Crystal & Symmetry & Theory & Result \\
\hline
orthorhombic V$_6$Cr$_5$Ga & Immm & r2SCAN & ħω_p 3.21 eV; RMS Fermi velocity 2.36 ×10⁵ m/s; figure of merit ρ$_{0λ}$ 12.5 ×10⁻¹⁶ Ω m²; plasma frequency along the direction where it is lowest 3.03 eV; largest principal value of ω$_p$ 3.52 eV; product of resistivity and electron mean free path along the most favourable axis 10.3 ×10⁻¹⁶ Ω m² \\
SrCaAuSn & F-43m & r2SCAN & ħω_p 4.55 eV; RMS Fermi velocity 6.53 ×10⁵ m/s; figure of merit ρ$_{0λ}$ 16.8 ×10⁻¹⁶ Ω m² \\
orthorhombic ZrNb$_2$Sb & Cmcm & r2SCAN & ħω_p 3.31 eV; RMS Fermi velocity 3.75 ×10⁵ m/s; figure of merit ρ$_{0λ}$ 18.7 ×10⁻¹⁶ Ω m²; plasma frequency along the direction where it is lowest 1.80 eV; largest principal value of ω$_p$ 3.92 eV; product of resistivity and electron mean free path along the most favourable axis 12.8 ×10⁻¹⁶ Ω m² \\
triclinic Co$_2$Pd$_2$Pt$_5$ & P$\bar{1}$ & r2SCAN & ħω_p 4.75 eV; RMS Fermi velocity 3.95 ×10⁵ m/s; figure of merit ρ$_{0λ}$ 10.2 ×10⁻¹⁶ Ω m²; plasma frequency along the direction where it is lowest 4.00 eV; largest principal value of ω$_p$ 5.21 eV; product of resistivity and electron mean free path along the most favourable axis 8.62 ×10⁻¹⁶ Ω m² \\
tetragonal CaRu$_2$C$_2$ & I4/mmm & r2SCAN & ħω_p 3.44 eV; RMS Fermi velocity 4.29 ×10⁵ m/s; figure of merit ρ$_{0λ}$ 19.0 ×10⁻¹⁶ Ω m²; plasma frequency along the direction where it is lowest 2.15 eV; largest principal value of ω$_p$ 3.92 eV; product of resistivity and electron mean free path along the most favourable axis 15.0 ×10⁻¹⁶ Ω m² \\
hexagonal YAuSi & P$\bar{6}$m2 & r2SCAN & ħω_p 4.57 eV; RMS Fermi velocity 5.79 ×10⁵ m/s; figure of merit ρ$_{0λ}$ 15.1 ×10⁻¹⁶ Ω m²; plasma frequency along the direction where it is lowest 4.43 eV; largest principal value of ω$_p$ 4.63 eV; product of resistivity and electron mean free path along the most favourable axis 14.0 ×10⁻¹⁶ Ω m² \\
cubic ScCo$_2$Sb & Fm$\bar{3}$m & r2SCAN & ħω_p 2.83 eV; RMS Fermi velocity 5.32 ×10⁵ m/s; figure of merit ρ$_{0λ}$ 33.4 ×10⁻¹⁶ Ω m²; spin polarization of the current 100 % \\
monoclinic Y$_4$RuIr & C2/c & r2SCAN & ħω_p 2.09 eV; RMS Fermi velocity 2.71 ×10⁵ m/s; figure of merit ρ$_{0λ}$ 33.1 ×10⁻¹⁶ Ω m²; plasma frequency along the direction where it is lowest 1.65 eV; largest principal value of ω$_p$ 2.40 eV; product of resistivity and electron mean free path along the most favourable axis 25.7 ×10⁻¹⁶ Ω m² \\
orthorhombic Nd$_{11}$Ni$_4$In$_9$ & Cmmm & r2SCAN & ħω_p 2.32 eV; RMS Fermi velocity 2.95 ×10⁵ m/s; figure of merit ρ$_{0λ}$ 30.8 ×10⁻¹⁶ Ω m²; plasma frequency along the direction where it is lowest 1.55 eV; largest principal value of ω$_p$ 3.25 eV; product of resistivity and electron mean free path along the most favourable axis 15.9 ×10⁻¹⁶ Ω m² \\
monoclinic Ca$_3$CoC$_4$ & C2/m & r2SCAN & ħω_p 2.31 eV; RMS Fermi velocity 4.35 ×10⁵ m/s; figure of merit ρ$_{0λ}$ 40.7 ×10⁻¹⁶ Ω m²; plasma frequency along the direction where it is lowest 0.87 eV; largest principal value of ω$_p$ 3.33 eV; product of resistivity and electron mean free path along the most favourable axis 19.7 ×10⁻¹⁶ Ω m² \\
Co2Rh4Pt3 & C2/m & r2SCAN & ħω_p 4.70 eV; RMS Fermi velocity 3.43 ×10⁵ m/s; figure of merit ρ$_{0λ}$ 8.70 ×10⁻¹⁶ Ω m²; plasma frequency along the direction where it is lowest 4.05 eV; largest principal value of ω$_p$ 5.16 eV; product of resistivity and electron mean free path along the most favourable axis 7.48 ×10⁻¹⁶ Ω m² \\
monoclinic La$_4$BBrCl$_4$ & C2/m & r2SCAN+rVV10 & ħω_p 1.96 eV; RMS Fermi velocity 3.11 ×10⁵ m/s; figure of merit ρ$_{0λ}$ 43.3 ×10⁻¹⁶ Ω m²; plasma frequency along the direction where it is lowest 0.74 eV; largest principal value of ω$_p$ 3.10 eV; product of resistivity and electron mean free path along the most favourable axis 18.2 ×10⁻¹⁶ Ω m² \\
Y2CoNiGa4 & Amm2 & r2SCAN & ħω_p 2.59 eV; RMS Fermi velocity 2.92 ×10⁵ m/s; figure of merit ρ$_{0λ}$ 23.3 ×10⁻¹⁶ Ω m²; plasma frequency along the direction where it is lowest 2.13 eV; largest principal value of ω$_p$ 2.88 eV; product of resistivity and electron mean free path along the most favourable axis 20.5 ×10⁻¹⁶ Ω m² \\
monoclinic Ca$_5$Au$_6$Ga$_4$ & Cm & r2SCAN & ħω_p 2.64 eV; RMS Fermi velocity 3.57 ×10⁵ m/s; figure of merit ρ$_{0λ}$ 28.9 ×10⁻¹⁶ Ω m²; plasma frequency along the direction where it is lowest 1.33 eV; largest principal value of ω$_p$ 3.90 eV; product of resistivity and electron mean free path along the most favourable axis 13.9 ×10⁻¹⁶ Ω m² \\
tetragonal EuPt$_2$H$_6$ & P4/mmm & r2SCAN & ħω_p 5.47 eV; RMS Fermi velocity 6.88 ×10⁵ m/s; figure of merit ρ$_{0λ}$ 12.2 ×10⁻¹⁶ Ω m²; plasma frequency along the direction where it is lowest 5.02 eV; largest principal value of ω$_p$ 5.68 eV; product of resistivity and electron mean free path along the most favourable axis 11.9 ×10⁻¹⁶ Ω m² \\
orthorhombic YNi$_2$Al$_3$ & Cmcm & r2SCAN & ħω_p 3.75 eV; RMS Fermi velocity 4.51 ×10⁵ m/s; figure of merit ρ$_{0λ}$ 16.9 ×10⁻¹⁶ Ω m²; plasma frequency along the direction where it is lowest 3.17 eV; largest principal value of ω$_p$ 4.08 eV; product of resistivity and electron mean free path along the most favourable axis 14.5 ×10⁻¹⁶ Ω m² \\
Sc3Zr3IrTe2 & P-62m & r2SCAN & ħω_p 2.79 eV; RMS Fermi velocity 2.55 ×10⁵ m/s; figure of merit ρ$_{0λ}$ 19.9 ×10⁻¹⁶ Ω m²; plasma frequency along the direction where it is lowest 1.43 eV; largest principal value of ω$_p$ 4.39 eV; product of resistivity and electron mean free path along the most favourable axis 8.97 ×10⁻¹⁶ Ω m² \\
tetragonal Hf$_2$Ni$_2$Rh$_4$B & I4/mmm & r2SCAN & ħω_p 3.07 eV; RMS Fermi velocity 2.96 ×10⁵ m/s; figure of merit ρ$_{0λ}$ 18.1 ×10⁻¹⁶ Ω m²; plasma frequency along the direction where it is lowest 2.62 eV; largest principal value of ω$_p$ 3.27 eV; product of resistivity and electron mean free path along the most favourable axis 16.2 ×10⁻¹⁶ Ω m² \\
WNi12Ga3 & P4/mmm & r2SCAN & ħω_p 2.01 eV; RMS Fermi velocity 2.27 ×10⁵ m/s; figure of merit ρ$_{0λ}$ 34.7 ×10⁻¹⁶ Ω m²; plasma frequency along the direction where it is lowest 1.50 eV; largest principal value of ω$_p$ 2.23 eV; product of resistivity and electron mean free path along the most favourable axis 28.1 ×10⁻¹⁶ Ω m² \\
orthorhombic CeEuPt$_2$Ge$_4$ & Amm2 & r2SCAN & ħω_p 3.29 eV; RMS Fermi velocity 3.84 ×10⁵ m/s; figure of merit ρ$_{0λ}$ 19.1 ×10⁻¹⁶ Ω m²; plasma frequency along the direction where it is lowest 2.01 eV; largest principal value of ω$_p$ 4.09 eV; product of resistivity and electron mean free path along the most favourable axis 12.3 ×10⁻¹⁶ Ω m² \\
monoclinic Sc$_6$SiP$_2$Se$_3$ & C2/m & r2SCAN & ħω_p 3.94 eV; RMS Fermi velocity 5.96 ×10⁵ m/s; figure of merit ρ$_{0λ}$ 19.8 ×10⁻¹⁶ Ω m²; plasma frequency along the direction where it is lowest 3.34 eV; largest principal value of ω$_p$ 4.26 eV; product of resistivity and electron mean free path along the most favourable axis 16.9 ×10⁻¹⁶ Ω m² \\
monoclinic YSc & C2/m & r2SCAN & ħω_p 1.79 eV; RMS Fermi velocity 1.91 ×10⁵ m/s; figure of merit ρ$_{0λ}$ 32.1 ×10⁻¹⁶ Ω m²; plasma frequency along the direction where it is lowest 1.10 eV; largest principal value of ω$_p$ 2.09 eV; product of resistivity and electron mean free path along the most favourable axis 23.5 ×10⁻¹⁶ Ω m² \\
tetragonal Ti$_5$TaAl$_4$ & P4/mmm & r2SCAN & ħω_p 2.84 eV; RMS Fermi velocity 2.94 ×10⁵ m/s; figure of merit ρ$_{0λ}$ 20.1 ×10⁻¹⁶ Ω m²; plasma frequency along the direction where it is lowest 0.86 eV; largest principal value of ω$_p$ 3.42 eV; product of resistivity and electron mean free path along the most favourable axis 14.1 ×10⁻¹⁶ Ω m² \\
Zr3CuC & Cmcm & r2SCAN & ħω_p 2.80 eV; RMS Fermi velocity 3.29 ×10⁵ m/s; figure of merit ρ$_{0λ}$ 21.3 ×10⁻¹⁶ Ω m²; plasma frequency along the direction where it is lowest 2.56 eV; largest principal value of ω$_p$ 3.15 eV; product of resistivity and electron mean free path along the most favourable axis 17.3 ×10⁻¹⁶ Ω m² \\